DFT results

Q: What does r2SCAN+rVV10 give for Im-3m Na(110) on Fd-3m YRh2(110)?
A: The work of separation is 1.51 J m⁻², the minimum distance across the interface d_min is 2.87 Å and the Φ(film) − Φ(substrate) is -1.34 eV.